DFT results

Crystal  Symmetry  Method  Result
C4H2CdN2O2  C2/c  r²SCAN+rVV10  C44 18.3 GPa; C55 27.3 GPa; C66 5.5 GPa; C15 -6.0 GPa; C25 -20.8 GPa; C35 -24.3 GPa
Mg5In6  P-1  DFT-r2SCAN  C11 63.5 GPa; C12 31.3 GPa; C13 36.6 GPa; C22 73.2 GPa; C23 31.3 GPa; C33 65.8 GPa
Ba2Pr2Co4O11  P2/m  r²SCAN+U  C11 240 GPa; C12 84.4 GPa; C13 81.8 GPa; C22 254 GPa; C23 117 GPa; C33 228 GPa
Sr2Pt4Al5  Fmmm  DFT-r2SCAN  C11 117 GPa; C12 61.9 GPa; C13 75.0 GPa; C22 82.4 GPa; C23 91.5 GPa; C33 155 GPa
Ag2Mo2O7  P-1  DFT-r2SCAN  C44 15.4 GPa; C55 19.7 GPa; C66 16.7 GPa; C14 -2.6 GPa; C15 -3.2 GPa; C16 -8.6 GPa
Ba4RhAg2  C2/m  DFT-r2SCAN  C11 38.1 GPa; C12 18.3 GPa; C13 15.8 GPa; C22 36.5 GPa; C23 15.4 GPa; C33 20.2 GPa
Sc3Ru3BP2  P-62m  DFT-r2SCAN  C11 359 GPa; C12 120 GPa; C13 114 GPa; C33 272 GPa; C44 128 GPa
LaYRhCu  Amm2  DFT-r2SCAN  C11 92.4 GPa; C12 64.1 GPa; C13 68.9 GPa; C22 100 GPa; C23 52.9 GPa; C33 90.2 GPa
BaZnO2  P3121  DFT-r2SCAN  C11 139 GPa; C12 74.6 GPa; C13 69.3 GPa; C33 135 GPa; C44 42.4 GPa; C14 -0.7 GPa
RbNaSe  P4/nmm  r²SCAN+rVV10  C11 42.8 GPa; C12 7.8 GPa; C13 17.6 GPa; C33 34.5 GPa; C44 9.3 GPa; C66 15.6 GPa
CuAsF5  C2/c  r²SCAN+rVV10  C44 10.9 GPa; C55 42.2 GPa; C66 5.7 GPa; C15 28.7 GPa; C25 5.1 GPa; C35 3.5 GPa
LaMg15  P-6m2  DFT-r2SCAN  C11 48.1 GPa; C12 39.7 GPa; C13 18.6 GPa; C33 79.9 GPa; C44 21.7 GPa